DFT results

crystal & space group & case & method & remark & result \\
\hline
Sr$_3$ErRhO$_6$ & R$\bar{3}$c & - & r²SCAN & 4f levels left out & energy above hull 0.0 meV/atom; density 6.74 g/cm³ \\
AsBCrO & Pmc2$_1$ & - & r²SCAN & - & mean Bader basin volume (Cr) 13.2 Å³; mean Bader basin volume (B) 4.7 Å³; mean Bader basin volume (As) 19.1 Å³; mean Bader basin volume (O) 11.2 Å³ \\
HfPt$_6$Ti & P4/mmm & - & r²SCAN & - & nearest neighbours (Pt–Pt) 2.77 Å; nearest neighbours (Ti–Pt) 2.77 Å; nearest neighbours (Hf–Pt) 2.80 Å \\
Co$_4$Ni & I4/m & (1 2 1) slab, terminated by Co$_4$Ni over Co$_4$Ni & r²SCAN & - & work function 4.98 eV \\
CuIr$_2$Sn$_4$ & R$\bar{3}$m & - & r²SCAN & - & states at the Fermi level 0.37 per eV per atom \\
CNbZr$_2$ & Cmcm & - & r²SCAN & - & lowest optical phonon at the zone centre (negative if imaginary) 68.61 cm⁻¹ \\
CCl$_2$NOP & P2$_1$/c & - & r2SCAN+rVV10 shifted to the HSE06 gap & - & onset of direct absorption at 1 per μm 4.88 eV; theoretical onset above band gap 0.03 eV; onset of direct absorption at 10 per μm 5.19 eV; direct absorption at 589 nm 0.00 per μm; efficiency of an ideal solar cell 0.5 μm thick by direct absorption 0.0 % \\
Ta2Ni3S8 & Pbam & Cl on S's site, site 4h at 0.08 0.36 0.5, in the growth that favours it most & r2SCAN with HSE06 band edges & further charges may be stable & formation energy with Fermi level at valence band top (charge +1) -0.25 eV \\
strontium titanium oxide & Imma & Ti monovacancy (V$_\text{Ti}$), Δμ at the growth limit of lowest defect ΔH$_f$ & r2SCAN with HSE06 band edges & further charges may be stable; By its imaginary polar vibration the perfect crystal would distort at 0 K, and these numbers are for the undistorted form & formation energy with Fermi level in mid gap 2.89 eV \\
(C$_6$H$_8$N$_4$)Cl$_2$ & C2/m & - & r2SCAN+rVV10 & - & hole mass (at 28° from [101]) 2.9 m_e; hole mass (along b) 6.9 m_e; hole mass (at 9° from [10−1]) 42 m_e \\
EuMo$_2$O$_8$Tl & P4/nnc & - & HSE06 & - & theoretical least direct gap 2.94 eV \\
Cl$_4$KU & C2/c & - & r2SCAN+U & - & effective density of valence states at 300 K 8.1e+19 per cm³; distance to the next valence band of its spin 0.08 eV; distance to the valence top of the other spin 2.27 eV \\
Cd$_2$Cl$_9$MnRb$_3$ & P$\bar{3}$m1 & - & HSE06 & - & theoretical least direct gap 3.43 eV \\
C$_{14}$H$_8$Mn$_2$N$_{12}$W & P$\bar{1}$ & - & r2SCAN+rVV10 & - & field gradient Vzz (W) 19.7 ×10²¹ V/m²; field gradient's asymmetry (W) 0.62 \\
magnesium metastannate & P4/mbm & - & PBEsol & - & median energy of the optical transitions 8.102 eV \\
hexagonal Re (10$\bar{1}$1) grown on sillenite-type Bi$_{12}$GeO$_{20}$ (110) & - & - & r2SCAN+rVV10 & - & shortest distance across 1.99 Å; interface dipole 1.13 eV \\
PPbPt$_5$ & P4/mmm & -1.2% (110) biaxial strain & r²SCAN & - & density of states within about 0.2 eV of the Fermi level 0.347 states/eV per atom; energy relative to the unstrained cell 5.503 meV/atom; mean in-plane stress, positive in tension -4.488 GPa \\
C6H6Br2Cl2CuN4 & P21/c & - & r2SCAN+rVV10 & - & nearest neighbours (H–Cl) 2.25 Å \\
amorphous aluminum lanthanum oxide (Al$_{0.67}$La$_{0.33}$O$_{1.5}$) & - & - & r2SCAN+rVV10 & a learned potential made the glass; this method failed its lab check; its conductivities tend to be low & Allen-Feldman thermal conductivity (600 K) 1.06 W/(m K) \\
lanthanum arsenate & I4$_1$/amd & - & HSE06+BSE & doubtful & binding energy of the lowest direct exciton 0.797 eV; refractive index at 589 nm with excitons 1.877 \\
Ti2PtAl3 & P63/mmc & - & r²SCAN & - & density of states within about 0.4 eV of the Fermi level 0.486 states/eV per atom; spin polarisation near the Fermi level -16.37 %; largest spin moment on one atom 1.005 μB \\
Co4InAs3 & Imm2 & - & r²SCAN & - & magnetic moment 0.00 μB per atom \\
hexagonal Mg (0001) grown on orthorhombic SrSn (010) & - & - & r2SCAN+rVV10 & - & work of separation 0.748 J/m²; shortest distance across 3.12 Å; contact potential 1.71 eV \\
LaIn(PO4)2 & P-3 & - & r²SCAN & - & elastic constant (C11) 85.4 GPa; elastic constant (C12) -1.1 GPa; elastic constant (C13) 54.6 GPa; elastic constant (C33) 185 GPa; elastic constant (C44) 55.8 GPa; elastic constant (C14) 17.2 GPa \\